DFT results

formula	space group	measured	functional	result
Fr2UCl6	P-3m1	-	r2SCAN+U	magnetisation 0.075 T
EuThSi2O7	C2	-	r2SCAN	magnetisation 0.51 T
Mn3Rh4Sn	I4/mmm	-	r2SCAN	magnetisation 1.36 T; spin polarisation at Fermi level 45 %
K2YPuS4	P2/m	-	r2SCAN+rVV10	magnetisation 0.28 T
Sc6AgGa3	P21/m	-	r2SCAN	magnetisation 0.081 T; spin polarisation at Fermi level 18 %
Fe2Co	P-3m1	Fe2Co (phase not stated): saturation magnetisation 2.43 T (298 K, saturation induction, approximate composition)	r2SCAN	magnetisation 2.48 T; spin polarisation at Fermi level -26 %
Co2NiCu	R-3m	-	r2SCAN	magnetisation 1.16 T; spin polarisation at Fermi level -68 %
FeNiPt	C2	-	r2SCAN	magnetisation 1.26 T; spin polarisation at Fermi level -52 %